* CuRhZr4 (I422): r2SCAN shear modulus of elasticity 23.7 GPa, Young modulus 66.9 GPa, Poisson's ratio (μ) 0.41, density ρ 7.61 g/cm3, bulk modulus 126 GPa, universal anisotropy index A^U 0.94